DFT results

Within r2SCAN, TiV5 (Cmmm) is found to have a largest sphere-integrated spin magnetic moment of 1.59 Bohr magnetons.